Calculated properties

Br8 Np1 Pb2 Tl1 [P2/m] by r2SCAN+rVV10 shifted to the HSE06 gap -> refractive index in the long-wavelength limit 2.00, ion-clamped dielectric constant 4.00, refractive index at 589 nm 2.07, long-wavelength Δn 0.042, birefringence (λ = 589 nm) 0.052, Abbe number V_d 19
Ac1 Cl2 H1 [P21/m] by r2SCAN shifted to the HSE06 gap -> refractive index in the long-wavelength limit 1.87, ion-clamped dielectric constant 3.52, refractive index at 589 nm 1.91, long-wavelength Δn 0.043, birefringence (λ = 589 nm) 0.048, Abbe number V_d 35
Ba1 Fe4 O8 Sr1 [Imm2] by r2SCAN+U shifted to the HSE06 gap -> refractive index in the long-wavelength limit 1.94, ion-clamped dielectric constant 3.78, refractive index at 589 nm 2.00, long-wavelength Δn 0.019, birefringence (λ = 589 nm) 0.019, Abbe number V_d 22
Ba1 Cu1 O6 Se2 [Pmn21] by r2SCAN shifted to the HSE06 gap -> refractive index in the long-wavelength limit 1.82, ion-clamped dielectric constant 3.30, refractive index at 589 nm 1.85, long-wavelength Δn 0.035, birefringence (λ = 589 nm) 0.045, Abbe number V_d 33
Br8 Cd1 Tl2 [C2/m] by r2SCAN+rVV10 shifted to the HSE06 gap -> refractive index in the long-wavelength limit 2.08, ion-clamped dielectric constant 4.34, refractive index at 589 nm 2.25, long-wavelength Δn 0.151, birefringence (λ = 589 nm) 0.157, absorption threshold for vertical transitions at α = 1 μm⁻¹ 2.36 eV
NH4Y(C2O4)(SO4)·H2O [P21/c] by r2SCAN+rVV10 shifted to the HSE06 gap -> refractive index in the long-wavelength limit 1.65, ion-clamped dielectric constant 2.71, refractive index at 589 nm 1.66, long-wavelength Δn 0.033, birefringence (λ = 589 nm) 0.038, Abbe number V_d 58
O9 Ta2 Zn4 [P-3c1] by r2SCAN shifted to the HSE06 gap -> refractive index in the long-wavelength limit 2.05, ion-clamped dielectric constant 4.19, refractive index at 589 nm 2.09, long-wavelength Δn 0.089, birefringence (λ = 589 nm) 0.097, Abbe number V_d 38
BaCeCu2Cl8 [P-3] by r2SCAN+rVV10 shifted to the HSE06 gap -> refractive index in the long-wavelength limit 2.33, ion-clamped dielectric constant 5.44, refractive index at 589 nm 2.22, long-wavelength Δn 0.104, birefringence (λ = 589 nm) 1.196, absorption threshold for vertical transitions at α = 1 μm⁻¹ 1.59 eV
Ca1 F6 Pd1 [R-3m] by r2SCAN shifted to the HSE06 gap -> refractive index in the long-wavelength limit 1.77, ion-clamped dielectric constant 3.14, refractive index at 589 nm 1.81, long-wavelength Δn 0.134, birefringence (λ = 589 nm) 0.147, Abbe number V_d 27
H2 I1 O2 Y1 [P21/m] by r2SCAN+rVV10 shifted to the HSE06 gap -> refractive index in the long-wavelength limit 2.04, ion-clamped dielectric constant 4.15, refractive index at 589 nm 2.09, long-wavelength Δn 0.115, birefringence (λ = 589 nm) 0.123, Abbe number V_d 25
F2 I1 Li1 O2 [Cmcm] by r2SCAN shifted to the HSE06 gap -> refractive index in the long-wavelength limit 1.78, ion-clamped dielectric constant 3.17, refractive index at 589 nm 1.81, long-wavelength Δn 0.242, birefringence (λ = 589 nm) 0.263, Abbe number V_d 36
Bi2 Cl9 Na3 [P321] by r2SCAN+rVV10 shifted to the HSE06 gap -> refractive index in the long-wavelength limit 1.84, ion-clamped dielectric constant 3.40, refractive index at 589 nm 1.91, long-wavelength Δn 0.037, birefringence (λ = 589 nm) 0.043, Abbe number V_d 18
C6H4Ag2N2O5 [P21/c] by r2SCAN+rVV10 shifted to the HSE06 gap -> refractive index in the long-wavelength limit 1.90, ion-clamped dielectric constant 3.62, refractive index at 589 nm 1.97, long-wavelength Δn 0.228, birefringence (λ = 589 nm) 0.254, Abbe number V_d 17
KCoZrS3 [Cmcm] by r2SCAN shifted to the HSE06 gap -> refractive index in the long-wavelength limit 2.90, ion-clamped dielectric constant 8.43, refractive index at 589 nm 2.95, long-wavelength Δn 0.904, birefringence (λ = 589 nm) 0.779, absorption threshold for vertical transitions at α = 1 μm⁻¹ 1.36 eV
O13 P3 W2 [P-1] by r2SCAN+U shifted to the HSE06 gap -> refractive index in the long-wavelength limit 1.84, ion-clamped dielectric constant 3.37, refractive index at 589 nm 1.90, long-wavelength Δn 0.110, birefringence (λ = 589 nm) 0.119, absorption threshold for vertical transitions at α = 1 μm⁻¹ 1.11 eV
Ga1 La5 Te8 [I-4] by r2SCAN+rVV10 shifted to the HSE06 gap -> refractive index in the long-wavelength limit 3.30, ion-clamped dielectric constant 10.9, refractive index at 589 nm 4.34, long-wavelength Δn 0.055, birefringence (λ = 589 nm) 0.188, absorption threshold for vertical transitions at α = 1 μm⁻¹ 1.88 eV
Na2PtBr4 [I4/mmm] by r2SCAN+rVV10 shifted to the HSE06 gap -> refractive index in the long-wavelength limit 1.91, ion-clamped dielectric constant 3.67, refractive index at 589 nm 1.97, long-wavelength Δn 0.274, birefringence (λ = 589 nm) 0.312, Abbe number V_d 21
Ce2 Rb2 S6 U1 [C2/m] by r2SCAN+rVV10 shifted to the HSE06 gap -> refractive index in the long-wavelength limit 1.98, ion-clamped dielectric constant 3.94, refractive index at 589 nm 2.04, long-wavelength Δn 0.150, birefringence (λ = 589 nm) 0.176, absorption threshold for vertical transitions at α = 1 μm⁻¹ 2.75 eV
O6 Pa1 Pb2 Sc1 [C2/m] by r2SCAN shifted to the HSE06 gap -> refractive index in the long-wavelength limit 2.33, ion-clamped dielectric constant 5.41, refractive index at 589 nm 2.42, long-wavelength Δn 0.063, birefringence (λ = 589 nm) 0.080, Abbe number V_d 19
Al1 Cl6 Mn1 [C2] by r2SCAN+U+rVV10 shifted to the HSE06 gap -> refractive index in the long-wavelength limit 2.01, ion-clamped dielectric constant 4.05, refractive index at 589 nm 2.14, long-wavelength Δn 0.229, birefringence (λ = 589 nm) 0.392, absorption threshold for vertical transitions at α = 1 μm⁻¹ 1.56 eV
K2Fe2Cl7 [C2/m] by r2SCAN+U+rVV10 shifted to the HSE06 gap -> refractive index in the long-wavelength limit 2.02, ion-clamped dielectric constant 4.07, long-wavelength Δn 0.915, birefringence (λ = 589 nm) 1.734, absorption threshold for vertical transitions at α = 1 μm⁻¹ 1.29 eV
Cs1 Ge1 K1 S1 Se2 [C2/m] by r2SCAN+rVV10 shifted to the HSE06 gap -> refractive index in the long-wavelength limit 2.08, ion-clamped dielectric constant 4.32, refractive index at 589 nm 2.18, long-wavelength Δn 0.124, birefringence (λ = 589 nm) 0.139, absorption threshold for vertical transitions at α = 1 μm⁻¹ 2.94 eV
Al2 Ba2 Ca1 Sb4 [C2/m] by r2SCAN+rVV10 shifted to the HSE06 gap -> refractive index in the long-wavelength limit 3.46, ion-clamped dielectric constant 12.0, refractive index at 589 nm 3.70, long-wavelength Δn 0.221, birefringence (λ = 589 nm) 0.461, absorption threshold for vertical transitions at α = 1 μm⁻¹ 0.56 eV
F4 Ga1 In1 [C2/c] by r2SCAN shifted to the HSE06 gap -> refractive index in the long-wavelength limit 1.85, ion-clamped dielectric constant 3.42, refractive index at 589 nm 1.93, long-wavelength Δn 0.185, birefringence (λ = 589 nm) 0.269, Abbe number V_d 13
Br8 Ge1 Pb3 [R-3m] by r2SCAN+rVV10 shifted to the HSE06 gap -> refractive index in the long-wavelength limit 2.25, ion-clamped dielectric constant 5.05, refractive index at 589 nm 2.37, long-wavelength Δn 0.075, birefringence (λ = 589 nm) 0.087, Abbe number V_d 14
Na5 O5 Ta1 [C2/c] by r2SCAN shifted to the HSE06 gap -> refractive index in the long-wavelength limit 1.68, ion-clamped dielectric constant 2.83, refractive index at 589 nm 1.71, long-wavelength Δn 0.038, birefringence (λ = 589 nm) 0.047, Abbe number V_d 33
Fr4 Po1 Se1 [P4/mmm] by r2SCAN shifted to the HSE06 gap + SOC -> refractive index in the long-wavelength limit 2.06, ion-clamped dielectric constant 4.24, refractive index at 589 nm 2.33, long-wavelength Δn 0.017, birefringence (λ = 589 nm) 0.065, absorption threshold for vertical transitions at α = 1 μm⁻¹ 1.82 eV
C16H15NOS [P1] by r2SCAN+rVV10 shifted to the HSE06 gap -> refractive index in the long-wavelength limit 1.87, ion-clamped dielectric constant 3.51, refractive index at 589 nm 1.97, long-wavelength Δn 0.483, birefringence (λ = 589 nm) 0.643, Abbe number V_d 9.5
F5 Li1 Ti1 [C2/c] by r2SCAN shifted to the HSE06 gap -> refractive index in the long-wavelength limit 1.53, ion-clamped dielectric constant 2.33, refractive index at 589 nm 1.54, long-wavelength Δn 0.092, birefringence (λ = 589 nm) 0.099, Abbe number V_d 44
Bi6IrO12 [R-3] by r2SCAN shifted to the HSE06 gap -> refractive index in the long-wavelength limit 2.90, ion-clamped dielectric constant 8.43, refractive index at 589 nm 2.43, long-wavelength Δn 0.147, birefringence (λ = 589 nm) 0.769, absorption threshold for vertical transitions at α = 1 μm⁻¹ 1.57 eV
Cl6 Rb1 Sr1 Ti1 [Cc] by r2SCAN+U+rVV10 shifted to the HSE06 gap -> refractive index in the long-wavelength limit 1.78, ion-clamped dielectric constant 3.17, refractive index at 589 nm 1.82, long-wavelength Δn 0.032, birefringence (λ = 589 nm) 0.036, absorption threshold for vertical transitions at α = 1 μm⁻¹ 2.86 eV
Ca1 Co1 Fe1 La1 O6 [Pc] by r2SCAN+U shifted to the HSE06 gap -> refractive index in the long-wavelength limit 3.03, ion-clamped dielectric constant 9.21, refractive index at 589 nm 2.68, long-wavelength Δn 0.026, birefringence (λ = 589 nm) 0.076, absorption threshold for vertical transitions at α = 1 μm⁻¹ 1.83 eV